SnGe3(11-20) surface [P3m1], slab thickness 8.3 Å, H-passivated by DFT (PBEsol) => distance between the slab's top and bottom atomic planes, not counting H 6.410 Å, minimum interatomic distance excluding H atoms 2.449 Å